Computed values

At the r²SCAN level, trigonal HfZr2SiC4 (P3m1, #156) (biaxially strained by +0.75% in the (11-20) plane) (remark: doubtful) shows an average ε∞ of 12.45 and a static refractive index n(0) averaged over directions of 3.528. According to HSE, monoclinic BiHgN (C2/m, #12) has a theoretical VBM–CBM gap of 0.00 eV. At the r²SCAN with HSE06 band edges level, Hg vacancy in Mg2HgS3 (Fdd2) (in the growth that favours it most) (remark: further charges may be stable) shows a formation energy E_f of the defect with charge -2 for a Fermi level at the top of the valence band of 5.10 eV. According to derived from HSE06, and from the study of a defect (r²SCAN, against HSE06's band edges, with one trapped carrier's self-interaction removed), Be on Al's site in CsRbTlAlO4 (I-4) has a distance from the dopant's acceptor transition level to the nearer of the VBM and CBM of 1.54 eV. At the r²SCAN with HSE06 band edges level, cobalt replacing magnesium in tetragonal MgGeP2 (I-42d, #122) (growth conditions most conducive to defect formation) shows a formation energy with the Fermi level at midgap of 1.73 eV. At the r²SCANh level, orthorhombic BaZnCl4 (Pnna, #52) shows an optical dielectric constant of 2.78, a lowest zone-centre optical mode frequency of 20 cm^-1 and a maximum zone-center phonon frequency with LO-TO splitting of 315 cm^-1. At the r²SCAN level, MgIn6Ga (P4/mmm) shows a width of the hyperbolic frequency range of 0.00 eV and a ⟨ε2^inter⟩ (800–2500 nm) of 101. At the r²SCAN level, Ti3Pt2Si3 (Cmcm) shows a n(Ti 3d) per atom summed over filled states of 2.9, a titanium 3d band centre (filled states only, Fermi level at zero) of -1.84 eV, a n(Pt 5d) per atom summed over filled states of 9.0, a platinum 5d band centre (filled states only, Fermi level at zero) of -4.76 eV, a n(Si 3p) per atom summed over filled states of 3.1 and a silicon 3p band centre (filled states only, Fermi level at zero) of -4.21 eV. At the r²SCAN level, cubic Pd4SnBi (F-43m, #216) shows an enthalpy of formation of -0.07 eV/atom. According to r²SCAN, rhenium replacing niobium (6-fold site) in trigonal Ba5Nb4O15 (P-3m1, #164) (sublattice concentration 1/4) has a net spin magnetic moment per cell of 2 μ_B. At the DD-RSH-CAM level, copper replacing strontium in cubic SrTiO3 (Pm-3m, #221) (remark: The perfect crystal gains by a distortion that a defect or a carrier set off in another calculation, so it is probably unstable at 0 K, and these numbers are for the undistorted form) shows a ZPL energy for hole capture by the -1 charge state of 3.62 eV, a relaxation energy for hole capture in charge state -1 of 2.12 eV, a mean phonon energy Eph for capture of a hole by the -1 charge state of 40 meV, a classical barrier for nonradiative hole capture in charge state -1 of 0.27 eV, a luminescence peak if a centre of charge -1 captures a hole radiatively of 1.51 eV and a photoluminescence linewidth at 300 K for recombination of a valence-band hole with the defect in charge state -1 of 0.85 eV. According to HSE, a neutral interstitial nitrogen atom in monoclinic Sc6Au5Ga (C2/m, #12) (36-site supercell) has a DOS within ~0.4 eV of EF of 0.452 states/eV per atom. At the r²SCAN level, monoclinic ordered Mg0.25Zn0.75O (Cm, #8) shows a volume per atom of 11.8 Å³ per atom. At the MACE-MPA-0 (machine-learned potential) level, hexagonal Ta6FeBi2 (P-62m, #189) (remark: without LO-TO splitting) shows a highest-frequency Γ mode without LO–TO splitting of 172 cm^-1. According to r²SCAN, monoclinic Y4SnSeS2 (P2/m, #10) has a theoretical band gap including spin-orbit coupling of 0.00 eV. According to PBEsol+DMFT, hexagonal perovskite BaNiO3 (biaxially strained by -2% in the (11-20) plane) has a largest paramagnetic-state d-shell local moment at long times of 0.013 μ_B and a largest instantaneous d-electron local moment of 1.175 μ_B. At the r²SCAN level, a neutral Hf vacancy in ScHfPt4In2 (P-6m2) (32-atom cell) shows an average nearest-neighbor outward relaxation at the defect site of 0.096 Å and a maximum displacement of a host atom from its unrelaxed position of 0.194 Å. In experiments on PrSI (R-3m), the density is 4.88 g/cm³ (rhombohedral, X-ray density). At the r²SCAN+rVV10 level, rhombohedral PrSI (R-3m, #166) (remark: 4f levels left out) shows an E_above_hull of 0.0 meV atom⁻¹, a mass per unit volume of 4.82 g/cm3 and a formation energy E_f calculated with spin–orbit coupling (SOC) of -2.068 eV/atom. According to r²SCAN+rVV10, tetragonal K2TeI2Cl4 (I4/m, #87) has an iodine 5p band centre (filled states only, valence band top at zero) of -1.39 eV, a n(Cl 3p) per atom summed over filled states of 5.5 and a chlorine 3p band centre (filled states only, valence band top at zero) of -2.45 eV. At the r²SCAN level, SrPdGa3 (I4mm) shows a CIELAB lightness L* of 87, a CIELAB a* of -1, a b* (CIELAB color) of 10 and a chroma (C*ab) of 11. According to r²SCAN, LiTb5Sn3 (P63/mcm) has a ρλ along the worst axis of 56.2 ×10⁻¹⁶ Ω m² and a transport spin polarisation of 43 %. At the r²SCAN level, hexagonal EuRh3B2 (P6/mmm, #191) shows a free-carrier plasma frequency of 3.17 eV, a square root of the mean-square Fermi velocity of 3.88 ×10⁵ m/s, a ρ0λ product of 23.4 ×10⁻¹⁶ Ω m², a lowest plasma frequency ωp of 2.74 eV, a max. plasma freq. of 3.88 eV and a resistivity scaling figure of merit ρλ for the best axis of 16.0 ×10⁻¹⁶ Ω m². According to r²SCAN, orthorhombic BaLaZn4 (Imm2, #44) has a CIELAB lightness L* of 84, a CIELAB a* of -5, a b* (CIELAB color) of 7 and a chroma (C*ab) of 8. According to r²SCAN, orthorhombic SrZn5 (Cmcm, #63) has an average net Bader charge per Sr atom of 1.35 e and an average net Bader charge per Zn atom of -0.27 e.